First-principles data

Task: estimate the PET-OMAD-S (machine-learned potential) result for PdTeSe (space group P3m1, #156).
Answer: unit-cell volume 63.92 Å³ and number of formula units Z 1

Q: What does r²SCAN give for SnZrMg (space group P4/nmm, #129)?
A: The unit-cell volume is 133.0 Å³ and the number of atoms in the cell is 6.